When the barium tin titanium oxide BaSnTi2O6 (Pmm2) is calculated with SevenNet-0 (machine-learned potential), the unit cell volume (Z = 1) is 134.3 Å³. We ran DFT-HSE06 on FeCrF6 (R-3) and found that its cell volume V (hexagonal axes) is 310.1 Å³ and its number of formula units Z is 3. When Nb4VCrC2N4 (Cm) is calculated with AM05, the cell volume V (24 atoms) is 241.0 Å³. When WMoS2Se2 (Pm) is calculated with PET-OMAD-S+D3(BJ) (machine-learned potential), the conventional cell volume is 212.0 Å³ and the number of formula units Z is 2.